{"compound": "beta-CoAl", "method": "PBEsol", "density of electronic states g(E) within roughly 0.2 eV on either side of the Fermi level [states/eV per atom]": 0.420, "Fermi velocity averaged over the Fermi surface [10⁵ m/s]": 3.211, "intraband plasma frequency ωp (isotropic average) [eV]": 4.033, "direction-averaged ρλ [10⁻¹⁶ Ω m²]": 16.98}
{"compound": "anti-CdI2-type Ag2F", "system": "uniaxial [1-100] strain of +1%", "method": "PBEsol", "density of electronic states g(E) within roughly 0.2 eV on either side of the Fermi level [states/eV per atom]": 0.124, "intraband plasma frequency ωp (isotropic average) [eV]": 4.701, "direction-averaged ρλ [10⁻¹⁶ Ω m²]": 22.70, "strain energy per atom [meV per atom]": 0.321, "σ (uniaxial, tension positive) [GPa]": 0.699}
{"compound": "LaIn3", "space_group": "Pm-3m", "system": "under uniaxial strain of +4.5% in the [110] direction, other dimensions fixed", "method": "LDA", "density of electronic states g(E) within roughly 0.2 eV on either side of the Fermi level [states/eV per atom]": 0.494, "Fermi velocity averaged over the Fermi surface [10⁵ m/s]": 6.102}
{"compound": "TaVN", "space_group": "P3m1", "system": "on the lattice of TaNbN", "method": "r²SCAN", "density of electronic states g(E) within roughly 0.2 eV on either side of the Fermi level [states/eV per atom]": 0.539, "Fermi velocity averaged over the Fermi surface [10⁵ m/s]": 4.237, "intraband plasma frequency ωp (isotropic average) [eV]": 4.646, "Drude plasma frequency for light polarized in the basal plane [eV]": 4.557, "c-axis unscreened plasma energy [eV]": 4.819, "direction-averaged ρλ [10⁻¹⁶ Ω m²]": 11.12}
{"compound": "LaPt5", "space_group": "P6/mmm", "method": "revPBE", "density of electronic states g(E) within roughly 0.2 eV on either side of the Fermi level [states/eV per atom]": 0.761}
{"compound": "Au", "space_group": "Fm-3m", "system": "+3% biaxial strain in the (110) plane", "method": "PBE+SOC", "density of electronic states g(E) within roughly 0.2 eV on either side of the Fermi level [states/eV per atom]": 0.297, "Fermi velocity averaged over the Fermi surface [10⁵ m/s]": 12.94}
{"compound": "NaTl-type LiCd", "method": "PBE+D3(BJ)", "density of electronic states g(E) within roughly 0.2 eV on either side of the Fermi level [states/eV per atom]": 0.320, "Fermi velocity averaged over the Fermi surface [10⁵ m/s]": 10.53}
{"compound": "NiAs-type PtSn", "system": "pressurized to 4 GPa", "method": "optB88-vdW", "density of electronic states g(E) within roughly 0.2 eV on either side of the Fermi level [states/eV per atom]": 0.389, "Fermi velocity averaged over the Fermi surface [10⁵ m/s]": 9.250}
{"compound": "Ni3C", "space_group": "P6322", "system": "lattice fixed to that of Ni3N", "method": "r²SCAN", "density of electronic states g(E) within roughly 0.2 eV on either side of the Fermi level [states/eV per atom]": 0.618}
{"compound": "WNbSi4", "space_group": "P4/mmm", "method": "rSCAN", "density of electronic states g(E) within roughly 0.2 eV on either side of the Fermi level [states/eV per atom]": 0.222}
{"compound": "Heusler MnCo2Si (110)", "space_group": "Fm-3m", "system": "3.9 Å slab", "method": "PBEsol", "density of electronic states g(E) within roughly 0.2 eV on either side of the Fermi level [states/eV per atom]": 0.893, "spin polarization near the Fermi level [%]": 8.30, "largest atomic spin magnetic moment [μ_B]": 3.287}
{"compound": "Heusler TiNi2Ga", "space_group": "Fm-3m", "method": "PBEsol", "density of electronic states g(E) within roughly 0.2 eV on either side of the Fermi level [states/eV per atom]": 0.830, "Fermi velocity averaged over the Fermi surface [10⁵ m/s]": 2.852, "G_Hill [GPa]": 58.69, "VRH Young's modulus [GPa]": 159.3, "elastic modulus C11 [GPa]": 219.1, "elastic modulus C12 [GPa]": 169.6}